DFT results

Fe2NiAl3 (space group P4/mmm) by MACE-MPA-0 (machine-learned potential) → volume of the conventional unit cell (6 atoms) 70.43 Å³
Dy₂Ru₃Ge₅ (space group Ibam) by DFT-r2SCAN → volume of the conventional unit cell 697.6 Å³, number of atoms in the cell 40, volume per atom 17.44 Å³
In2SbAs (space group R3m) by DFT-r2SCAN → volume of the conventional unit cell (hexagonal axes) 763.6 Å³, number of formula units Z 6, volume per atom 31.82 Å³
SrLaY₂Co (space group P4/mmm) by DFT-r2SCAN → volume of the conventional unit cell 167.0 Å³, number of atoms in the cell 5, volume per atom 33.41 Å³
InGa₂AlN₂As₂ (space group Cm) by DFT-r2SCAN → volume of the conventional unit cell 273.0 Å³, number of formula units Z 2, volume per atom 17.06 Å³
silicon nitride (Si₃N₄) (space group P2/m) by DFT-r2SCAN → volume of the conventional unit cell 327.0 Å³, number of atoms in the cell 28
Hf₈HgGa₂C₄Bi₄ (space group Pmm2) by r2SCAN+rVV10 → volume of the conventional unit cell 396.0 Å³, number of formula units Z 1
Mg2Al2Se3Te2 (space group P-3m1) by r2SCAN+D3(BJ) → volume of the conventional unit cell 232.7 Å³, number of formula units Z 1
TaNbW₂B₂ (space group Pm) by DFT-HSE06 → volume of the conventional unit cell 81.64 Å³, number of formula units Z 1
Nb2Pd2Be15 (space group R-3m) by r2SCAN+rVV10 → volume of the conventional unit cell (hexagonal axes, 57 atoms) 556.3 Å³
CuIn₂GeO₆ (space group C2/c) by DFT-r2SCAN → volume of the conventional unit cell 494.8 Å³, number of formula units Z 4
NaLa₂TlTe₄ (space group P2/m) by AM05 → volume of the conventional unit cell (Z = 1) 286.3 Å³, volume per atom 35.79 Å³
thallium metaphosphate (TlPO₃) (space group P3̄1c) by r2SCAN+rVV10 → volume of the conventional unit cell (20 atoms) 289.4 Å³, volume per atom 14.47 Å³
Sn3GeO8 (space group I-42m) by DFT-PBE → volume of the conventional unit cell 271.5 Å³, number of atoms in the cell 24
tetragonal BaTiO3 (space group P4mm) by r2SCAN+rVV10 → volume of the conventional unit cell (Z = 1) 63.87 Å³
MnSn₃Te₄ (space group Pm3̄m) by DFT-PBE (remark: not the ground state) → volume of the conventional unit cell 247.8 Å³, number of formula units Z 1, volume per atom 30.97 Å³
BaCaZr₂O₆ (space group R3) by DFT (LDA) → volume of the conventional unit cell (hexagonal axes) 405.6 Å³, number of formula units Z 3
Cu₃Ir (space group P6₃/mmc) by DFT-PBEsol → volume of the conventional unit cell 96.68 Å³, number of atoms in the cell 8
V₇Ge (space group Pm3̄) by PET-OMat-S (machine-learned potential) → volume of the conventional unit cell 108.1 Å³, number of atoms in the cell 8
SnP (space group I4mm) by DFT-r2SCAN → volume of the conventional unit cell 89.45 Å³, number of formula units Z 2
hcp Gd (space group P63/mmc) by DFT-r2SCAN → volume of the conventional unit cell (2 atoms) 67.76 Å³
Sr₂TiSnO₆ (space group P4mm) by rigid-ion Morse (force field) (remark: doubtful) → volume of the conventional unit cell 127.5 Å³, number of formula units Z 1, volume per atom 12.75 Å³
Eu12Rh5Sb (space group Immm) by PBE+U → volume of the conventional unit cell 1099 Å³, number of formula units Z 2, volume per atom 30.53 Å³
PbBiO₂F (space group P3m1) by rev-vdW-DF2 → volume of the conventional unit cell (5 atoms) 85.70 Å³